Computed values

Crystal; Space group; Theory; Result
TaIrCuIn; F-43m; DFT (r2SCAN); "cell volume 255.0 Å³; number of formula units Z 4; volume per atom 15.94 Å³"
In2SrBa2; P-3m1; DFT (PBEsol); "cell volume V (5 atoms) 203.0 Å³; volume per atom 40.59 Å³"
Ti3SiB4; P-6m2; DFT (r2SCAN); "volume of the conventional unit cell 82.00 Å³; number of atoms in the cell 8"
ZnHg2Cd2S5; R3m; DFT (PBEsol); "unit cell volume (hexagonal axes) 714.6 Å³; number of atoms in the cell 30"
TiHf3O8; P-4m2; DFT (r2SCAN); "conventional cell volume 128.0 Å³; number of formula units Z 1; volume per atom 10.67 Å³"
CaTi2S4; I41/amd; DFT (PBEsol); volume of the conventional unit cell (Z = 4) 527.9 Å³
CdRb4Br6; R-3c; DFT (r2SCAN); "volume of the unit cell (hexagonal axes) 2435 Å³; number of formula units Z 6"
Nb3CsS6; P-62m; DFT (r2SCAN); "cell volume 262.6 Å³; number of atoms in the cell 10"
Sr3NBi; Pm-3m; DFT (r2SCAN); "unit cell volume 143.1 Å³; number of formula units Z 1"
WNb; Cmmm; SevenNet-l3i5 (machine-learned potential); "volume of the unit cell (4 atoms) 68.27 Å³; volume per atom 17.07 Å³"
In3BiTe4; I4/mmm; r2SCAN+rVV10; unit cell volume (Z = 2) 495.4 Å³
Hf2GeSi3; C2; MACE-MPA-0 (machine-learned potential); "unit-cell volume 198.3 Å³; number of formula units Z 2"